{"compound": "TiMnB3", "space_group": "Cmcm, No. 63", "method": "r²SCAN", "ρ × λ (worst axis) [×10⁻¹⁶ Ω m²]": 43.7}
{"compound": "EuPtAl2", "space_group": "R3m", "method": "PBEsol+SOC", "max. atomic spin moment m_s [Bohr magnetons]": 6.477, "maximum absolute site-resolved orbital moment m_orb [Bohr magnetons]": 0.427, "relative total energy (Cmcm phase taken as zero) [meV/atom]": 111.5}
{"compound": "ScTi4Ni4CuGe5", "space_group": "Imm2", "system": "temperature: 300", "method": "r²SCAN", "c-axis lattice thermal conductivity at room temperature from the Boltzmann transport equation with r2SCAN [W m-1 K-1]": 10.99, "r2SCAN isotope effect P = (κ_pure − κ_nat)/κ_nat on the lattice thermal conductivity at room temperature [%]": 7.9}
{"compound": "BiCu3O2(SeO3)2Cl", "space_group": "Pmmn", "method": "r2SCAN+rVV10", "CB effective mass m_n* within the layers [mₑ]": 1.9, "n-type DOS effective mass [mₑ]": 1.2, "effective density of states in the conduction band at room temperature [per cm³]": 3.4e+19, "CB1–CB2 separation within the CBM spin channel [eV]": 0.02, "energy offset to the CBM of the other spin channel [eV]": 2.05, "effective mass of holes [mₑ]": 2.3}
{"compound": "YMg2Si2", "space_group": "P4/mmm, No. 123", "method": "r²SCAN", "real permittivity ε′ at 633 nm": 7.8, "ε_2 at 633 nm": 18}
{"compound": "tetragonal SnF4(001)/tetragonal BaTiO3(100) interface", "method": "r2SCAN+rVV10 with HSE06 band edges", "valence band lineup (SnF4 measured from BaTiO3) [eV]": -4.44, "conduction band lineup (SnF4 measured from BaTiO3) [eV]": -2.18}
{"compound": "TiNb2Mo5", "space_group": "I4/mmm, No. 139", "method": "WC", "average DOS within approximately ±0.4 eV of the Fermi level [states/eV per atom]": 0.787}
{"compound": "Mg2InGa6", "space_group": "Immm, No. 71", "method": "r²SCAN", "remark": "metallic, and in good metals electrons carry most of the heat", "bulk-to-shear modulus ratio": 2.22, "speed of longitudinal sound waves [km s⁻¹]": 4.05, "transverse sound velocity [km s⁻¹]": 2.15, "Debye sound velocity v_D [km s⁻¹]": 2.40, "Θ_D [K]": 264, "minimum lattice thermal conductivity [W m-1 K-1]": 0.63}